BaPt2Cd2 (space group I4/mmm) by PBEsol -> volumetric mass density 10.84 g/cm3, DOS at the Fermi level 0.43 per eV per atom
cubic cesium strontium chloride (space group #221) by r2SCAN -> atomic volume 36 A^3/atom
monoclinic Li2PdSb2 (space group #14) by r2SCAN+rVV10 -> formation enthalpy -0.5 eV/atom
tetragonal ScZr2Ge2 (space group #127) by r2SCAN -> magnetic moment 0.2 μB/atom
rhombohedral Ta2Mo2O11 (space group #166) by r2SCAN+U -> atomic volume 16 A^3/atom
CsPaS3 (space group Pm-3m) by an optimally tuned hybrid (PBE-based, with a spin-orbit correction) -> theoretical smallest vertical gap minus fundamental gap at the optimally tuned hybrid level 0.00 eV
monoclinic TiSnS2Se2 (space group #6), isolated sheet, 1 layer by r2SCAN+D3(BJ)-ATM -> cleavage energy 0.3 J/m²
rhombohedral Mg2ScTaO6 (space group #146) by HSE06 -> theoretical E_gap 5.8 eV